Calculated properties

Crystal; Symmetry; Case; Functional; Calculated energy gap between occupied and unoccupied states [eV]; Total spin magnetic moment of the cell [μ_B]; max. atomic spin moment ms [μ_B]
BaH4O2Br2; C2/c; neutral vacant hydrogen site (site 1 of 2), supercell size: 36 atoms; PBE0; 3.244; 1; 0.521